Computed values

formula  space group  method  wavelength of the dip in reflectivity [nm]  reflectance at the dip minimum [%]
rhombohedral CuAu3Zn4 intermetallic  R-3m  r2SCAN meta-GGA  520  58
monoclinic C1 Se1 Te2 Y4  P2/m  r2SCAN meta-GGA  450  25
cubic NbMnRuSn intermetallic  F-43m  r2SCAN meta-GGA  700  48
monoclinic Bi1 Sc4 Se1 Te2  P2/m  r2SCAN meta-GGA  540  30
L21 ScCo2Ge  -  r2SCAN meta-GGA  690  43
Ca2Ir2Sn  Immm  r2SCAN meta-GGA  510  41
orthorhombic magnesium antimonide MgSb3  Pmm2  r²SCAN+rVV10  420  52
hexagonal zirconium telluride Zr3Te4  P63/m  r²SCAN+rVV10  720  32
monoclinic strontium indium gallium nitride Sr2InGaN  P21/m  r²SCAN+rVV10  570  38
tetragonal CaAu2Ga2 intermetallic  P4/nmm  r2SCAN meta-GGA  740  66
Cu4AgSb  F-43m  r2SCAN meta-GGA  450  53
tetragonal Li3Mg4Cu intermetallic  P4/mmm  r2SCAN meta-GGA  520  69
Hf2SeS2  Immm  r2SCAN meta-GGA  520  21
rhombohedral barium strontium copper germanide BaSrCuGe  R3m  r²SCAN+rVV10  540  37
YAuZn  P63/mmc  r2SCAN meta-GGA  410  31
cubic Hf6TaSn intermetallic  Pm-3  r2SCAN meta-GGA  510  48